DFT results

In the lab, AlO(OH) (Pnma) shows a formation enthalpy of -1000 kJ/mol (α, orthorhombic, 298.15 K). Calculations on α-aluminum oxide hydroxide with PBE0 yield a formation energy of -2.40 eV/atom.
With DFT (r2SCAN), we obtain for ZnPtRuZr (F-43m) an ε1 at 633 nm of 3.6 and an imaginary part of the dielectric function at 633 nm of 15.
With r2SCAN+rVV10, we obtain for Si0.82Al0.18O0.38N1.02 glass (remark: a learned potential made the glass) a mass density of 2.928 g/cc, an elastic modulus (E) of 199.183 GPa, a ⟨CN_cation⟩ of 4.027, a mean bond length of 1.745 Å and a formation energy per atom of -1.561 eV/atom.
With r2SCAN+rVV10, we obtain for PuNiCsS3 (Cmcm) an on-site magnetic moment m_Ni of -1.02 Bohr magnetons and an on-site magnetic moment m_Pu of 4.20 Bohr magnetons.
With hybrid DFT (HSE06), we obtain for MgLa2GeO6 (R-3) a computed direct gap Eg^dir of 6.11 eV and a computed band gap with SOC of 5.98 eV.
With DFT (r2SCAN), we obtain for MnTa4Ge (P4/mcc) a mean Bader charge on tantalum atoms of 0.59 e, a mean Bader charge on manganese atoms of -1.08 e and a mean Bader charge on germanium atoms of -1.29 e.
Calculations on the oxygen vacancy (Vac_O) in VScTe2O8 (P2_1/c) (Wyckoff site 4e at 0.24, 0.57, 0.86, growth conditions giving the lowest defect formation energy) with r2SCAN+rVV10 with HSE06 band edges yield a defect formation energy with EF halfway between the VBM and CBM of 0.52 eV.
With r2SCAN+rVV10 with HSE06 band edges, we obtain for monoclinic HfZrO4(102) [ferroelectric hafnia (210)] deposited on tetragonal CuAlS2(101) a band offset VBM(HfZrO4) − VBM(CuAlS2) of -3.37 eV and a band offset CBM(HfZrO4) − CBM(CuAlS2) of -0.789 eV.
Calculations on NpNa2Te3 (C2/m) with r2SCAN+rVV10 yield a mean Bader charge on sodium atoms of 0.85 e, a mean Bader charge on neptunium atoms of 1.73 e and a mean Bader charge on tellurium atoms of -1.15 e.
Calculations on TaZr2Te6 (P-31m) (spin-unpolarized) with DFT (r2SCAN) yield a formation energy of -0.82 eV/atom.
With DFT (r2SCAN), we obtain for Cu2MgSiSe4 (I-42m) an rms displacement of Se along c at 298 K of 0.101 Å and a u_rms,⊥c(Se, 298 K) of 0.102 Å.
With r2SCAN+rVV10, we obtain for Na2Se·5H2O (Cmcm) an E_above_hull of 0.0 meV/atom, a crystal binding energy relative to isolated atoms of 3.49 eV/atom and a ρ of 1.99 g/cc.
Calculations on GaInSeTe (P-6m2) with HSE06+D3(BJ) yield a volume of 28.2 Å³ per atom.
Calculations on Zn3Pt2Zr2 (C2/m) with DFT (r2SCAN) yield a bare Drude plasma energy of 4.32 eV, a minimum unscreened plasma energy over polarizations of 3.70 eV, a lowest plasmon energy ħω_pl of 13.96 eV, a plasmonic figure of merit −ε′/ε″ at 633 nm of 0.16, a solar absorptance αs (opaque) of 43 % and a fraction of daylight transmitted by a 10-nm-thick film of 27 %.
Calculations on C11H8O3 (C2/c) with r2SCAN+rVV10 yield an electron band mass of 2.10 mₑ.
Calculations on the Ir_Y + Y_Ir antisite pair in Ir2Y5O12 (C2/m) (charge: 0) with DFT (r2SCAN) yield a close anti-site pair energy of 2.73 eV.
Calculations on GaZnRh2Sr2 (Ibam) with DFT (r2SCAN) yield a zz component of the Sr electric-field-gradient tensor in its principal axis system of -0.33 ×10²¹ V/m², a (Vxx − Vyy)/Vzz at the Sr site of 0.39, an abs(CQ) for Sr of 2.42 MHz, a frequency of the uppermost Sr NQR line of 0.398 MHz, a zz component of the Rh electric-field-gradient tensor in its principal axis system of -1.95 ×10²¹ V/m² and a (Vxx − Vyy)/Vzz at the Rh site of 0.21.
Calculations on CrFeMgO4 (Imma) with r2SCAN+U and HSE06 yield an ωLO,max of 707 cm^-1.
Calculations on ZrSeCl (Pmmn) with r2SCAN+rVV10 yield an interlayer sliding barrier of 2.42 meV Å⁻² and an interlayer sliding barrier (at the harder gap if there are two) of 2.42 meV Å⁻².
With r2SCAN with HSE06 band edges, we obtain for O vacancy in In2TeO6 (P321) (site 6g at 0.13 0.59 0.27) (remark: further charges may be stable) a zero-phonon line for hole capture in charge state +1 of 2.00 eV, a relaxation energy for hole capture in charge state +1 of 1.14 eV, an average phonon energy ⟨ħω⟩ for hole trapping at a defect of charge +1 of 47 meV, a lower-bound Huang-Rhys factor for capture of a hole by the defect with charge +1 of 24.3, a classical barrier height Eb for nonradiative h⁺ capture at q = +1 of 0.16 eV and a vertical emission energy for radiative hole capture by the +1 state of 0.85 eV.
With r2SCAN+D3(BJ)+SOC, we obtain for a (111) slab of PdFr2Br6 (Fm-3m) (18.6 Å thick layer) a surface ionisation energy of 6.22 eV.
Calculations on Mn on Pt's site in Bi2Pt2O7 (Fd-3m) (in equilibrium with the phases into which the crystal would decompose) with r2SCAN with HSE06 band edges (remark: further charges may be stable) yield a defect formation energy ΔHD,q (q = -2, EF = EV) of 2.73 eV.
In the lab, Lu (P63/mmc) shows a longitudinal speed of sound of 2.765 km/s (293 K), a transverse speed of sound of 1.574 km/s (293 K) and a Debye temperature of 183 K (calorimetric, low-temperature limit). Calculations on hexagonal close-packed lutecium with vdW-DF3-opt2 yield a longitudinal sound speed cl of 3.04 km/s, a transverse sound velocity of 1.82 km/s and a Debye temperature of 198 K.
With DFT (r2SCAN), we obtain for Li3BrCl2 (Imm2) a total (electronic + ionic) dielectric constant of 4.5.